tetragonal GaCdMg [No. 119]
functional: GGA-PBE
unit-cell volume (Z = 2): 147.2 Å³

cubic Sc2LiTe4 [No. 227]
functional: r²SCAN+rVV10
conventional cell volume: 1682 Å³
number of formula units Z: 8

tetragonal Mo3Nb5 [No. 123]
functional: OFR2
volume of the conventional unit cell (Z = 1): 133.7 Å³
volume per atom: 16.72 Å³

Mg4Sn3GeN8 [P1]
functional: HSE
unit cell volume: 212.2 Å³
number of atoms in the cell: 16